Calculated properties

* tetragonal Cu₂As [No. 129]: r²SCAN+rVV10, for the best-conducting or the mean polarisation energy of the lowest plasmon for the best-conducting or the mean polarisation 2.10 eV